| Crystal | Symmetry | Functional | Result |
|---|---|---|---|
| TiZrSi4 | F222, No. 22 | PBEsol | volume of the unit cell 362.4 Å³; number of formula units Z 4 |
| La2Pd3Zn4In | P-4m2 | r2SCAN | unit cell volume 200.7 Å³; number of formula units Z 1 |
| GaHgSe2 | I4/mcm, No. 140 | PET-MAD-S 1.6 (machine-learned potential) | unit cell volume 394.9 Å³; number of formula units Z 4 |
| PuSb | P4/mmm, No. 123 | r2SCAN | unit-cell volume 54.13 Å³; number of atoms in the cell 2 |
| IrMgSb | F-43m, No. 216 | PBEsol | conventional cell volume (Z = 4) 238.5 Å³ |
| Zn17Mg2 | R-3m, No. 166 | r2SCAN | volume of the unit cell (hexagonal axes) 868.1 Å³; number of formula units Z 3 |
| NiCoFe | I4mm, No. 107 | MACE-MPA-0 (machine-learned potential) | cell volume V (Z = 2) 67.70 Å³ |
| AlAs | P42/mnm | PET-OMat-S (machine-learned potential) | unit cell volume (8 atoms) 197.6 Å³; volume per atom 24.70 Å³ |
| Ta2SiCS4 | P-3m1 | r²SCAN+rVV10 | unit-cell volume (8 atoms) 133.1 Å³ |
| TcY6O12 | R-3, No. 148 | r2SCAN | unit cell volume (hexagonal axes, Z = 3) 766.1 Å³ |
| NiCoIrSi6 | I4mm, No. 107 | PBE | unit cell volume 250.4 Å³; number of atoms in the cell 18 |
| Hf2ZrTiN4 | Pmmm | HSE06 | unit-cell volume 89.08 Å³; number of formula units Z 1 |